DFT results

Crystal & Space group & Theory & Result \\
\hline
Ag$_2$SiSe$_3$ & C2/c, #15 & PBEsol & volume of the unit cell 584.3 Å³; number of formula units Z 4 \\
NiCoB$_2$ & Pmn2$_1$, #31 & r2SCAN & unit cell volume 62.00 Å³; number of atoms in the cell 8 \\
AlYC & Cmcm, #63 & r2SCAN & cell volume V (Z = 4) 196.6 Å³ \\
cubic double perovskite strontium zinc tungstate & - & r2SCAN & unit-cell volume (40 atoms) 505.0 Å³; volume per atom 12.63 Å³ \\
calcite-type magnesium carbonate & - & PET-OMat-S+D3(BJ) (machine-learned potential) & volume of the conventional unit cell (hexagonal axes, 30 atoms) 282.5 Å³; volume per atom 9.418 Å³ \\
AcCmV2O8 & I-4m2 & r2SCAN & unit cell volume 367.0 Å³; number of atoms in the cell 24; volume per atom 15.29 Å³ \\
In$_2$Ir & Fddd, #70 & r2SCAN & conventional cell volume 959.0 Å³; number of atoms in the cell 48 \\
Al$_2$InSb$_2$As & P3m1, #156 & PBEsol & volume of the conventional unit cell (Z = 1) 171.9 Å³ \\
Co$_8$Ta$_3$Ti & P$\bar{4}$m2, #115 & MACE-MPA-0 (machine-learned potential) & unit cell volume (12 atoms) 152.0 Å³ \\
lithium strontium orthosilicate & I$\bar{4}$2m, #121 & HISS & unit cell volume 175.7 Å³; number of formula units Z 2; volume per atom 10.98 Å³ \\
LaCoPbGeSi & Imm2 & r2SCAN+rVV10 & volume of the conventional unit cell (10 atoms) 203.5 Å³ \\
La$_2$Mg & Cmcm, #63 & r2SCAN & unit cell volume (Z = 4) 406.8 Å³; volume per atom 33.90 Å³ \\